Y7Ni2TeSe (Imm2) by PBEsol+DMFT → calculated band gap 0.00 eV